Simulation summary

Formula  Symmetry  Case  Theory  Result
Mg2Al3TiS8  R-3m  -  r2SCAN shifted to the HSE06 gap  calculated onset–gap separation (E_onset − E_gap) 0.26 eV; absorption threshold for vertical transitions at α = 10 μm⁻¹ 2.96 eV; α_direct at λ = 589 nm 0.00 per μm; ideal solar cell efficiency for a 0.5 μm thick absorber with direct absorption only 9.3 %
zincblende CdTe  -  Teᵢ  r2SCAN+rVV10 with HSE06 band edges  zero-phonon energy for electron capture at a centre of charge +1 1.21 eV; relaxation energy for electron capture in charge state +1 0.17 eV; mean energy of the phonons coupled to electron capture by a center of charge +1 15 meV; Huang–Rhys factor (lower bound) for electron capture in the +1 charge state 11.5; classical ΔEb for nonradiative electron capture at charge +1 1.64 eV; PL band maximum ħω_max for radiative capture of a CBM electron in charge state +1 1.05 eV
Cs₄K₂SbAs  P6̄m2, No. 187  -  r2SCAN+rVV10  elastic constant C11 23.0 GPa; elastic constant C12 9.7 GPa; elastic constant C13 5.9 GPa; elastic constant C33 24.9 GPa; elastic constant C44 5.3 GPa
Ag₂AlBSe₄(1 0 0) surface  I4̄, No. 82  8.6 Å film  PBEsol  surface energy per unit area 0.6 J/m²